DFT results

Compound  Space group  Method  Unit-cell volume [Å³]  Number of formula units Z
InBi  P4/nmm  LDA  113.9  2
Ta3Co2Mo4  P-3m1  r²SCAN  139.5  1